Calculated properties

We ran DFT-LDA on BeSiAs<sub>2</sub> (space group R3m) and found that its cell volume V (hexagonal axes) is 222.5 Å³ and its number of formula units Z is 3. When BiTaO4 (space group I41/a) is calculated with SevenNet-0 (machine-learned potential), the cell volume V (24 atoms) is 329.0 Å³. When lacunar spinel AlMo<sub>4</sub>S<sub>8</sub> (space group F-43m) is calculated with r2SCAN meta-GGA, the cell volume V is 937.6 Å³ and the number of formula units Z is 4. When Ba2SmSbO6 (space group Fm-3m) is calculated with r2SCAN meta-GGA, the cell volume V is 622.0 Å³ and the number of atoms in the cell is 40. We ran HSE06 hybrid DFT on Mg4CdTe5 (space group I-4) and found that its cell volume V (20 atoms) is 681.0 Å³. We ran r2SCAN meta-GGA on TaNb<sub>4</sub>CrN<sub>6</sub> (space group P3m1) and found that its cell volume V is 125.3 Å³, its number of atoms in the cell is 12 and its volume per atom is 10.45 Å³. When Tb<sub>2</sub>SeS (space group R3m) is calculated with r2SCAN meta-GGA, the cell volume V (hexagonal axes) is 274.0 Å³, the number of atoms in the cell is 12 and the volume per atom is 22.83 Å³. When Lu<sub>2</sub>Te<sub>3</sub> (space group R-3m) is calculated with HSE06+D3, the cell volume V (hexagonal axes, 15 atoms) is 464.7 Å³.